Crystal & Symmetry & System & Functional & Result \\
\hline
Cu3InO6 & Cmmm, #65 & point defect v_In^0, In-rich chemical potentials & r²SCAN & unrelaxed formation energy E_f 9.15 eV \\
HfTi3N4 & Pm-3m, #221 & point defect v_Hf^0, Hf-rich chemical potentials & r²SCAN & unrelaxed formation energy E_f 4.42 eV; Δμ_tot 0.0 Bohr magnetons \\
Y3RhIn5 & P-62m, #189 & point defect v_Y^0, Y-rich chemical potentials & r²SCAN & unrelaxed formation energy E_f 3.69 eV; Δμ_tot 0.0 Bohr magnetons \\
Ba4Ru3O10 & Cmce, #64 & point defect v_Ba^0, 8f position, fractional coordinates 0, 0.04, 0.36, barium-rich environment & r²SCAN & unrelaxed formation energy E_f 6.62 eV; Δμ_tot 2 Bohr magnetons \\